1. YSc3Al8 (P3m1): r²SCAN bulk elastic modulus 92 GPa